Compound & Space group & System & experimental value & Method & Remark & Theoretical bandgap [eV] \\
\hline
Ru₄TaHf₃ & P4/mmm & - & - & DFT (r2SCAN) & - & 0.00 \\
HfGe₂MoTe₃O₂F₁₆ & C2 & - & - & r2SCAN+rVV10 & - & 2.26 \\
RbNaPtP2 & Cmcm & - & - & hybrid DFT (HSE06) & - & 1.00 \\
CdBi₂Ba₃O₉ & P3̄m1 & - & - & hybrid DFT (HSE06) & - & 0.00 \\
PbSn₄Si₃ & R3m & at the lattice parameters of Sn₄GeSi₃ & - & BEEF-vdW & - & 0.00 \\
ZnRb₃O₃ & C2/m & - & - & hybrid DFT (HSE06) & - & 0.96 \\
KNaSeO₄ & I4̄ & - & - & DSH & - & 9.50 \\
Ga₇NAs₆ & R3 & - & - & hybrid DFT (HSE06) & - & 1.13 \\
BaEuI2F2 & P4mm & - & - & hybrid DFT (HSE06) & - & 3.38 \\
Ga₂ScLa & P4/mmm & under uniaxial strain of +1% in the [001] direction, other dimensions fixed & - & DFT (LDA) & - & 0.00 \\
RuTl₃Na₃O₈ & C2/m & - & - & hybrid DFT (HSE06) & - & 0.90 \\
zinc-blende beryllium sulfide & - & (111) plane strained biaxially by -1% & unstrained BeS (F-43m): band gap 5.5 eV & r2SCAN+D3(BJ) & - & 3.49 \\
Zr₂NpMg₃N₆ & C2/m & - & - & hybrid DFT (HSE06) & - & 1.15 \\
Hg₃CdSeTe₃ & R3m & - & - & hybrid DFT (HSE06) & - & 0.25 \\
AuRb₂Br₇ & I4/mmm & - & - & hybrid DFT (HSE06) & - & 1.81 \\
Pr₂LaTl₃Te₆ & C2/m & - & - & hybrid DFT (HSE06) & 4f levels left out & 1.08 \\
PtCs₂Cl₃F & Amm2 & - & - & hybrid DFT (HSE06) & - & 3.72 \\
C₃₂H₂₂O₂ & P2₁/c & - & - & r2SCAN+D3(BJ) & - & 1.69 \\
Pb₂Cs₃I₂Cl₅ & I4/mmm & - & - & hybrid DFT (HSE06) & - & 2.97 \\
Sc2N & P63mc & +3.6% biaxial strain in the (11-20) plane & - & r2SCAN+D3(BJ)-ATM & - & 0.00 \\
B (boron) & C2/m & nonmagnetic calculation & B (β-B, R-3m): band gap 1.5 eV & DFT (r2SCAN) & - & 0.76 \\
Zr₂FeSrN₄ & Cmcm & - & - & hybrid DFT (HSE06) & - & 0.00 \\
CuSr₂O₂I & R3̄m & (0001) plane strained biaxially by -1.6% & - & DFT-PBEsol & - & 2.49 \\
PbSrBr₄ & P4/mmm & - & - & DFT (r2SCAN) & - & 3.04 \\
CuY₂Mg & P4/mmm & at the lattice parameters of MgY₂Ag & - & LDA+SOC & - & 0.00 \\
Sc₂CeRb₂Se₆ & C2/m & - & - & hybrid DFT (HSE06) & - & 1.94 \\
Bi₂SrBaO₆ & P2₁ & - & - & hybrid DFT (HSE06) & - & 1.17 \\
MoPaSc₂O₈ & Cmmm & - & - & DFT (r2SCAN) & - & 0.78 \\
W₃Mo₂Ta & P4/mmm & - & - & vdW-DF2 & - & 0.00 \\
Sc₄Se₃S & Cmmm & - & - & hybrid DFT (HSE06) & - & 0.00 \\
tetragonal SrC2 & I4/mmm & - & - & DFT (r2SCAN) & - & 1.98 \\
Ti2SbO2 & I4/mmm & - & - & DFT (r2SCAN) & - & 0.00 \\